First-principles data

Compound  Symmetry  Case  Theory  Remark  Result  experimental value
K3Sc2PuS6  C2/m  -  r²SCAN shifted to the HSE06 gap  -  calculated onset–gap separation (E_onset − E_gap) 0.29 eV; E_onset (direct absorption, α = 10/μm) 3.31 eV; 589 nm absorption coefficient due to k-conserving transitions 0.00 per μm; ideal solar cell efficiency for a 0.5 μm thick absorber with direct absorption only 7.8 %  -
cubic BaSrNb2O6  Fm-3m, No. 225  -  r²SCAN  -  E_surf for the lowest-energy termination of the most easily formed face 0.63 J/m2; work function ϕ of the energetically favoured termination of the easiest-to-form crystal face 1.00 eV  -
trigonal AlSnSbO6  P-31c, No. 163  vacant Sb site (VSb), at the defect's most favorable μ limit  r²SCAN with HSE06 band edges  further charges may be stable  defect formation enthalpy with the Fermi energy at midgap 9.29 eV  -
tetragonal NaCuIn2Se4  I-4, No. 82  -  r²SCAN+rVV10  -  density of states effective mass for electrons 0.11 mₑ; effective density of states at the conduction band edge at room temperature 9.3e+17 per cm³; energy offset of the second conduction band from the first 1.83 eV; hole mass 1.2 mₑ; hole DOS mass mdh 1.3 mₑ; effective density of states at the valence band edge at room temperature 3.9e+19 per cm³  -
Sc3Co2Ge4  C2/m  -  r²SCAN  -  ρλ figure of merit along the worst transport axis 39.8 ×10⁻¹⁶ Ω m²  -
AsPO5  P212121  (010) surface  r²SCAN+rVV10  -  surface ionization potential 9.5 eV  -
tetragonal Sc2Ru5GaSi2  P4/mbm, No. 127  dilute As solute  r²SCAN  it replaces Ga; with a chemical potential of -1.02 eV for the replaced atom  E_sol relative to the pure solute element -1.42 eV  -
hexagonal Zr3CoAl3Si2  P-62m, No. 189  -  r²SCAN  -  absorptive part ε2 of the interband dielectric function averaged from 800 to 2500 nm 28  -
Ca3LaS4  Cmmm  -  r²SCAN  -  L* (CIELAB colour) 33; a* 0.00; CIELAB yellow-blue coordinate b* -11; CIELAB chroma C* 11  -
β′-LiNiPO4  -  -  r²SCAN+U  -  vibrational contribution to the free energy at 50 K 89 meV per atom; vibrational contribution to the free energy at 100 K 88 meV per atom; vibrational contribution to the free energy at 200 K 82 meV per atom; vibrational contribution to the free energy at 298 K 70 meV per atom; vibrational contribution to the free energy at 600 K 1 meV per atom; vibrational contribution to the free energy at 1000 K -143 meV per atom  -
trigonal BiMgF6  P-31c, No. 163  -  r²SCAN  -  atomic volume 14 A^3/atom  -
rhombohedral Ti4Pt  R-3m, No. 166  -  PET-OMat-S (machine-learned potential)  without LO-TO splitting  maximum zone-center phonon frequency (no LO-TO splitting) 250 1/cm  -
monoclinic Ti5Rh6Ge  P2/m, No. 10  -  r²SCAN  -  atomic volume 15 A^3/atom  -
tetragonal Hf4AlP  P4/mcc, No. 124  -  r²SCAN  -  ρλ figure of merit along the worst transport axis 32.5 ×10⁻¹⁶ Ω m²  -
tetragonal CsBaNpO4  I4mm, No. 107  -  r²SCAN  -  atomic volume 20 A^3/atom  -
Mn2NiRhN  P4/mmm  -  r²SCAN  -  magnitude of the N quadrupole coupling constant 1.18 MHz; highest pure quadrupole resonance frequency of nitrogen 0.888 MHz  -
monoclinic Mg2Ag3Sn  P2/m, No. 10  -  r²SCAN  -  N(EF) with SOC 0.22 per eV per atom  -
orthorhombic PbGa2O4  Ama2, No. 40  -  r²SCAN  -  convex hull distance ΔE_hull 1 meV per atom; atomisation energy per atom 4.68 eV per atom; density ρ 6.43 g cm⁻³; formation energy per atom including spin-orbit coupling -1.803 eV per atom  -
orthorhombic TiPd2Zn  Pmmn, No. 59  -  r²SCAN  -  imaginary dielectric function ε2 (interband only) at 3 eV 16; imaginary dielectric function ε2 (interband only) at 5 eV 8.0  -
monoclinic YS2  C2/m, No. 12  at T = 600 K  r²SCAN  -  cubic-to-harmonic force ratio in percent at classical thermal displacements 25; percentage contribution of four-phonon processes to the scattering of heat-carrying phonons 8; percent of lattice heat conduction due to interband phonon tunneling 5  -
Ba3Al3Si2  Cmcm  -  r²SCAN  -  calculated Eg 0.0 eV  -
tetragonal Cs3Au2I  P4/mmm, No. 123  -  SevenNet-0 (machine-learned potential)  -  ΔEf -0.8 eV per atom  -
δ-Y2S3  -  -  HSE06+D3  -  ΔEf -2.4 eV per atom  formation enthalpy -1180 kJ/mol (298 K)
rhombohedral ThOsH6  R-3m, No. 166  -  PBEsol0  -  minimum optical phonon frequency ω_min at the Γ point (imaginary modes negative) 66.72 1/cm  -